Simulation summary

Al2LuGd (P4/mmm, no. 123) | DFT (r2SCAN) | shear modulus 38 GPa | Young modulus 95 GPa